DFT-r2SCAN gives Ca<sub>3</sub>Au<sub>8</sub>Sb (space group R3m, no. 160) a width of hyperbolic range of 0.00 eV and a mean interband ε2 from 800 to 2500 nm of 52. DFT-r2SCAN predicts that La<sub>3</sub>Cu<sub>2</sub>Ga (space group Cmmm, no. 65) has a field gradient Vzz (Cu) of -0.93 ×10²¹ V/m², a field gradient's asymmetry (Cu) of 0.72, a quadrupole coupling size (Cu) of 4.96 MHz, a highest NQR line (Cu) of 2.69 MHz, a field gradient Vzz (Ga) of 1.47 ×10²¹ V/m² and a field gradient's asymmetry (Ga) of 0.81. r²SCAN shifted to the HSE06 gap + spin-orbit coupling predicts that AcZn<sub>2</sub>PN<sub>4</sub> (space group I-42m, no. 121) has a refractive index at 589 nm (across c) of 2.47 and a refractive index at 589 nm (along c) of 2.37. r²SCAN+rVV10 gives amorphous Sn<sub>0.55</sub>Al<sub>0.38</sub>Ge<sub>0.07</sub>O<sub>1.81</sub> (remark: a learned potential made the glass) a density of 5.472 g/cm³, a Young's modulus of 143.576 GPa, a mean coordination of the cations of 5.420, a mean bond length of 1.974 Å and a formation energy of -2.237 eV/atom. r²SCAN+rVV10 gives C<sub>12</sub>H<sub>8</sub>N<sub>2</sub>O<sub>4</sub>Pd (space group P2<sub>1</sub>/c, no. 14) a volume of 9.7 Å³/atom. r²SCAN+rVV10 gives La<sub>2</sub>Pd<sub>2</sub>Te (space group P4/mbm, no. 127) a field gradient Vzz (La) of -6.59 ×10²¹ V/m², a field gradient's asymmetry (La) of 0.58, a quadrupole coupling size (La) of 32.8 MHz, a highest NQR line (La) of 6.79 MHz, a field gradient Vzz (Pd) of 8.87 ×10²¹ V/m² and a field gradient's asymmetry (Pd) of 0.38. DFT-r2SCAN predicts that K<sub>7</sub>SrY<sub>2</sub>B<sub>15</sub>O<sub>30</sub> (space group R32, no. 155) has an electron density of states mass of 0.63 m_e, an effective density of conduction states at 300 K of 1.2e+19 per cm³, a distance to the next conduction band of 0.97 eV, a hole mass of 4.6 m_e, a hole density of states mass of 13 m_e and an effective density of valence states at 300 K of 1.2e+21 per cm³. r²SCAN+rVV10 gives Rh<sub>5</sub>Bi<sub>8</sub> (space group C2/m, no. 12) a shear modulus of 25 GPa and a Young's modulus of 68 GPa. r²SCAN+rVV10 gives cubic Sc<sub>4</sub>C<sub>3</sub> (110) grown on cubic AlSb (110) a shortest distance across of 1.93 Å. r²SCAN with HSE06's shift gives amorphous As<sub>10</sub>Ge<sub>24</sub>Se<sub>8</sub>Te<sub>58</sub> (remark: a learned potential made the glass) a refractive index at 1550 nm of 4.157. r²SCAN + spin-orbit coupling predicts that holes in Sr<sub>3</sub>Y(BO<sub>3</sub>)<sub>3</sub> (space group R-3, no. 148) (remark: The holes are so heavy that they may hop rather than move in bands, which the calculation assumes) has a highest power factor over relaxation time (300 K) of 8.9 ×10¹⁰ W/(m K² s), a highest power factor over relaxation time (600 K) of 8.3 ×10¹⁰ W/(m K² s) and a highest power factor over relaxation time (900 K) of 7.4 ×10¹⁰ W/(m K² s). PBEsol+DMFT predicts that Ni<sub>5</sub>Pd (space group R32, no. 155) has a largest lasting moment of a d shell in the paramagnet of 0.423 μB, a largest instantaneous moment of a d shell of 1.046 μB and a mass enhancement of the quasiparticles of 2.612. r²SCAN+rVV10 predicts that La6Sb3P2Te (space group C2/m) has a plasma frequency of 2.58 eV, a rms Fermi velocity of 5.98 ×10⁵ m/s, a resistivity times mean free path of 45.1 ×10⁻¹⁶ Ω m², a lowest plasma frequency of 2.28 eV, a highest plasma frequency of 2.79 eV and a resistivity times mean free path along best axis of 39.1 ×10⁻¹⁶ Ω m². r²SCAN+rVV10 gives Al6(C3H8N6)F20·2H2O (space group P1) a bulk modulus of 39 GPa. DFT-r2SCAN gives SmYO<sub>2</sub>S (space group P3m1, no. 156) a nearest neighbours (Y–O) of 2.27 Å, a nearest neighbours (Sm–O) of 2.31 Å and a nearest neighbours (Y–S) of 2.89 Å. DFT-r2SCAN gives Ti5Ge (space group P-62m) an energy of formation of -0.24 eV/atom.